Calculated properties

We ran r2SCAN on MgPdIr2O6 (space group Cmmm) and found that its reflectivity at 450 nm is 29 %, its reflectivity at 550 nm is 22 %, its reflectivity at 633 nm is 21 % and its reflectivity at 650 nm is 21 %.

We ran r²SCAN+rVV10 on GaSiTe4 (space group I-4, tetragonal) and found that its reflectivity at 450 nm is 32 %, its reflectivity at 550 nm is 30 %, its reflectivity at 633 nm is 24 % and its reflectivity at 650 nm is 23 %.

When LaTi2Pt2 (space group I4/mmm, tetragonal) is calculated with r2SCAN, the reflectivity at 450 nm is 47 %, the reflectivity at 550 nm is 53 %, the reflectivity at 633 nm is 58 % and the reflectivity at 650 nm is 58 %.

When La3Zn3Al2 (space group Cmcm, orthorhombic) is calculated with r2SCAN, the reflectivity at 450 nm is 60 %, the reflectivity at 550 nm is 60 %, the reflectivity at 633 nm is 60 % and the reflectivity at 650 nm is 59 %.

When FeH3 (space group Pm-3m) is calculated with r2SCAN, the reflectivity at 450 nm is 38 %, the reflectivity at 550 nm is 41 %, the reflectivity at 633 nm is 50 % and the reflectivity at 650 nm is 51 %.

When MgPdPtAu (space group Pmmm, orthorhombic) is calculated with r2SCAN, the reflectivity at 450 nm is 61 %, the reflectivity at 550 nm is 62 %, the reflectivity at 633 nm is 59 % and the reflectivity at 650 nm is 59 %.

When CaPd5 (space group P6/mmm, hexagonal) is calculated with r2SCAN, the reflectivity at 450 nm is 56 %, the reflectivity at 550 nm is 63 %, the reflectivity at 633 nm is 66 % and the reflectivity at 650 nm is 67 %.

We ran r2SCAN on Hf6AuSn2 (space group P-62m, hexagonal) and found that its reflectivity at 450 nm is 48 %, its reflectivity at 550 nm is 53 %, its reflectivity at 633 nm is 56 % and its reflectivity at 650 nm is 57 %.

We ran r2SCAN on ScPt6Ga (space group P4/mmm, tetragonal) and found that its reflectivity at 450 nm is 61 %, its reflectivity at 550 nm is 55 %, its reflectivity at 633 nm is 57 % and its reflectivity at 650 nm is 56 %.

We ran r2SCAN on HfIrSn (space group P-62m, hexagonal) and found that its reflectivity at 450 nm is 49 %, its reflectivity at 550 nm is 49 %, its reflectivity at 633 nm is 48 % and its reflectivity at 650 nm is 47 %.

We ran r2SCAN on Y2RhSe (space group Cmcm, orthorhombic) and found that its reflectivity at 450 nm is 35 %, its reflectivity at 550 nm is 44 %, its reflectivity at 633 nm is 49 % and its reflectivity at 650 nm is 48 %.

When La3Au2Sn2 (space group C2/m, monoclinic) is calculated with r2SCAN, the reflectivity at 450 nm is 41 %, the reflectivity at 550 nm is 45 %, the reflectivity at 633 nm is 48 % and the reflectivity at 650 nm is 49 %.

We ran r2SCAN on NbPt8Al2 (space group C2/m, monoclinic) and found that its reflectivity at 450 nm is 60 %, its reflectivity at 550 nm is 60 %, its reflectivity at 633 nm is 58 % and its reflectivity at 650 nm is 57 %.